Simulation summary

[r2SCAN] Au8Al (I4/mmm, No. 139): unscreened free-carrier plasma energy ħω_p = 7.31 eV, smallest principal Drude plasma energy ħω_p = 7.16 eV, −Re(ε)/Im(ε) at a wavelength of 633 nm = 2.9, solar-weighted absorptance of an optically thick sample = 21 %, T_lum (film thickness 10 nm) = 52 %, spectral width of the hyperbolic regime = 0.00 eV
[PBEsol] Hg3ZnSe2Te2 (R3m, No. 160): bulk modulus = 48 GPa
[r2SCAN] YCo4Sn4Ge2 (I-42m): product of resistivity and electron mean free path along the least favourable axis = 27.3 ×10⁻¹⁶ Ω m², degree of spin polarization of the current = 42 %
[r²SCAN+rVV10] La3Co (Pnma, No. 62): ΔH_f = 0.0 eV atom⁻¹
[r2SCAN] CuAu-I ordered InGaAs2 (P-4m2, No. 115): rate of change of band-gap energy with temperature at 300 K = -0.30 meV/K, zero-point motion correction to the bandgap = -47 meV, ΔE_g at 300 K relative to the static-lattice gap = -108 meV, temperature-induced bandgap shift from 0 K to 300 K = -61 meV, average electronic contribution to the dielectric constant = 12.60
[r²SCAN+rVV10 with HSE06 band edges] rhombohedral Bi3Se4(0001)/tetragonal XeF2(110) interface (remark: this method failed a lab check: a barrier's change between two metals on one substrate): electron injection barrier = 0.64 eV, hole injection barrier = 3.24 eV
[r2SCAN] Ag7HgZrNb7O24 (R3, No. 146), gap: HSE06, wavelength: 589, thickness: 500: theoretical Kane energy at the minimum direct band gap = 0.00 eV
[r²SCAN+rVV10 with HSE06 band edges] chalcopyrite AgAlTe2, I atom occupying a Te lattice site, at the defect's most favorable μ limit: charge-state +1 formation energy (E_F at the VB maximum) = 0.27 eV, charge-state 0 formation energy (E_F at the VB maximum) = 1.84 eV, charge-state -1 formation energy (E_F at the VB maximum) = 3.63 eV
[r2SCAN] Eu2H3Br (P-3m1, No. 164), at T = 300 K: cutoff frequency for 50% of the phonon heat transport in 100 nm grains = 64 cm-1, cutoff frequency for 90% of the phonon heat transport in 100 nm grains = 102 cm-1
[r²SCAN+U] NiSi(BO3)2 (R-3, No. 148): theoretical slope of the minimum direct gap vs. ln(V/V_0) = -5.10 eV, volume dependence of the magnetic moment, ∂ln m/∂ln V = -0.03, bulk modulus = 197 GPa
[r2SCAN] ZrNi2Zn20 (Fd-3m, No. 227) (remark: metallic, and in good metals electrons carry most of the heat): B/G ratio = 1.98, compressional wave velocity = 4.91 km/s, transverse acoustic velocity = 2.70 km/s, average speed of sound = 3.01 km/s, T_D = 372 K, minimum lattice thermal conductivity = 0.99 W/(m K)
[r²SCAN+rVV10] RbCdScS3 (P21/m, No. 11): theoretical electronic band gap = 2.5 eV
[r2SCAN] RuPdPt2 (P4/mmm, No. 123): unscreened free-carrier plasma energy ħω_p = 6.63 eV, smallest principal Drude plasma energy ħω_p = 5.77 eV, −Re(ε)/Im(ε) at a wavelength of 633 nm = 0.94, solar-weighted absorptance of an optically thick sample = 20 %, T_lum (film thickness 10 nm) = 13 %, spectral width of the hyperbolic regime = 0.00 eV
[r²SCAN+rVV10] Cs2N2F (C2/m): elastic tensor component C11 = 32.9 GPa, elastic tensor component C12 = 11.4 GPa, elastic tensor component C13 = 18.8 GPa, elastic tensor component C22 = 31.0 GPa, elastic tensor component C23 = 21.0 GPa, elastic tensor component C33 = 39.1 GPa
[r2SCAN] La8FeIn2 (C2/m, No. 12): La 5d partial density of states at the Fermi level per eV per La atom = 0.87, La 4f partial density of states at the Fermi level per eV per La atom = 0.11, Fe 3d partial density of states at the Fermi level per eV per Fe atom = 0.57, In 5s partial density of states at the Fermi level per eV per In atom = 0.015, In 5p partial density of states at the Fermi level per eV per In atom = 0.24
[r²SCAN + SOC] β-As2Te3 (remark: The undoped crystal's own electrons and holes change the coefficient by 10 μV/K or more up to 10¹⁸ per cm³ at 300 K, up to 10¹⁹ at 600 K and up to 10²⁰ at 900 K, and the second set's often at heavier doping and lower temperature too. Those values, of which some even have their sign reversed, hang on the gap, and on giving electrons and holes the same relaxation time. r2SCAN usually makes a gap too narrow. HSE06 gives these bands a gap of 0.38 eV): intrinsic a-axis conductivity per unit relaxation time (σ_a/τ) at T = 300 K = 0.071 ×10¹⁸ per Ω m s, intrinsic a-axis conductivity per unit relaxation time (σ_a/τ) at T = 600 K = 1.7 ×10¹⁸ per Ω m s, intrinsic a-axis conductivity per unit relaxation time (σ_a/τ) at T = 900 K = 6.4 ×10¹⁸ per Ω m s, conductivity-to-relaxation-time ratio (undoped, c direction, 300 K) = 0.036 ×10¹⁸ per Ω m s, conductivity-to-relaxation-time ratio (undoped, c direction, 600 K) = 0.83 ×10¹⁸ per Ω m s, conductivity-to-relaxation-time ratio (undoped, c direction, 900 K) = 3.2 ×10¹⁸ per Ω m s
[r2SCAN] K2PuNb3O12 (R-3m, No. 166): splitting between the top valence band and the next same-spin band = 0.00 eV
[r²SCAN with HSE06 band edges] BiSnSbO6 (P-31c), Sn on Bi's site (remark: further charges may be stable): PL band width W(300 K) for hole capture by the -1 state = 0.56 eV
[r²SCAN with HSE06 band edges] Ca2Al2Hf2O9 (Pbcn), Mg on Al's site, in the growth that favours it most: charge-state 0 formation energy (E_F at the VB maximum) = 2.30 eV, charge-state -1 formation energy (E_F at the VB maximum) = 3.84 eV
[r²SCAN and r²SCAN+rVV10] MgZnTe2 (I-42d, No. 122): static ε_r = 9
[r²SCAN+rVV10] Rb4OsN3 (P-1, No. 2): E above hull = 0.0 meV per atom, E_coh = 3.46 eV atom⁻¹, density = 4.86 g/cm^3, energy of formation including the spin-orbit interaction = -0.171 eV atom⁻¹
[r2SCAN] Ca3B2N4 (Cmce, No. 64): average QTAIM charge of Ca = 1.54 e, average QTAIM charge of B = 2.13 e, average QTAIM charge of N = -2.22 e
[r2SCAN] CsHgInF6 (Imma, No. 74): hole effective mass along the a axis = 1.2 m₀, effective mass of holes in the c direction = 5.4 m₀, b-axis hole mass m_h,b = 6.6 m₀
[r2SCAN] Ti6InAl (P-6m2, No. 187): ΔH_f = -0.2 eV atom⁻¹